{"compound": "MgO2", "space_group": "Pa-3", "method": "Boltzmann equation in r2SCAN", "ratio of coherence conductivity κ_c to total lattice thermal conductivity κ_L at room temperature (BTE with the r2SCAN functional) [%]": 2.30, "κ_ph anisotropy ratio (max/min, 300 K, r2SCAN-BTE)": 1.00, "lowest directional κ_L at room temperature (r2SCAN, phonon BTE) [W/m·K]": 39.42, "mean fractional phonon linewidth at room temperature from r²SCAN Boltzmann transport calculations [%]": 0.77, "isotropic average of the lattice thermal conductivity at room temperature at the r2SCAN level [W/m·K]": 39.4}
{"compound": "ordered CdGeSb1.5P0.5", "space_group": "C2", "method": "Boltzmann equation in r2SCAN+rVV10", "ratio of coherence conductivity κ_c to total lattice thermal conductivity κ_L at room temperature (BTE with the r2SCAN functional) [%]": 1.30, "lattice thermal conductivity anisotropy κ_max/κ_min at room temperature (dispersion-corrected r2SCAN)": 1.14, "lattice thermal conductivity along the least conductive direction at room temperature (dispersion-corrected r2SCAN) [W/m·K]": 3.88, "r2SCAN+vdW average phonon linewidth-to-frequency ratio at room temperature [%]": 1.3, "Tr(κ_L)/3 at room temperature from DFT (r2SCAN) and the Boltzmann transport equation [W/m·K]": 4.16}
{"compound": "ordered In0.75Ga0.25Sb", "space_group": "P-43m", "method": "Boltzmann equation in r2SCAN+rVV10", "ratio of coherence conductivity κ_c to total lattice thermal conductivity κ_L at room temperature (BTE with the r2SCAN functional) [%]": 0.94, "κ_ph anisotropy ratio (max/min, 300 K, r2SCAN-BTE)": 1.00, "lowest directional κ_L at room temperature (r2SCAN, phonon BTE) [W/m·K]": 11.78, "mean fractional phonon linewidth at room temperature from r²SCAN Boltzmann transport calculations [%]": 0.83, "average lattice thermal conductivity at room temperature (r2SCAN+rVV10) [W/m·K]": 11.8}
{"compound": "Ca2Ge3O8", "space_group": "C2/m", "method": "Boltzmann equation in r2SCAN", "ratio of coherence conductivity κ_c to total lattice thermal conductivity κ_L at room temperature (BTE with the r2SCAN functional) [%]": 6.37, "r2SCAN anisotropy ratio (max/min) of the lattice thermal conductivity κ_L at room temperature": 1.67, "lowest directional κ_L at room temperature (r2SCAN) [W/m·K]": 6.07, "mean phonon Γ/ω (r2SCAN, 300 K) [%]": 2.5, "Tr(κ_L)/3 at room temperature from DFT (r2SCAN) and the Boltzmann transport equation [W/m·K]": 7.63}